MgHgZnSSe2 (space group Cc, monoclinic); TPSSh; volume of the unit cell: 601.4 Å³; number of atoms in the cell: 24; volume per atom: 25.06 Å³
ZnCd3Se2S2 (space group Pm, monoclinic); PET-OMat-S (machine-learned potential); cell volume: 210.4 Å³; number of formula units Z: 1
SrPb2Al3Ge3H3 (space group R3, rhombohedral); DFT (r2SCAN); volume of the conventional unit cell (hexagonal axes): 707.3 Å³; number of atoms in the cell: 36; volume per atom: 19.65 Å³
LaScTa2O8 (space group P2, monoclinic); DFT (r2SCAN); volume of the unit cell (Z = 1): 154.2 Å³
LiO8 (space group Cm, monoclinic); DFT-PBEsol; unit-cell volume (18 atoms): 186.2 Å³
GaRhF6 (space group R-3); DFT-PBEsol; volume of the unit cell (hexagonal axes): 280.8 Å³; number of formula units Z: 3
ZnNiO(AsO4) (space group Pnma, orthorhombic); r2SCAN+U; unit-cell volume (Z = 4): 375.4 Å³
BaPd(BO3)2 (space group R-3, rhombohedral); r2SCAN+rVV10; volume of the conventional unit cell (hexagonal axes, 30 atoms): 368.4 Å³